## ZrIr (Pm-3m, #221)
MS2 results
Ir spin moment: 0.00 μ_B